Computed values

With DFT-r2SCAN, we obtain for IrAl3 (P63/mmc) (-3% biaxial strain in the (0001) plane) a strain normal to the (0001) plane of 0.930 %.

With DFT-PBEsol, we obtain for BeZnSeTe (P3m1) (+0.75% biaxial strain in the (0001) plane) a strain normal to the (0001) plane of -0.330 %.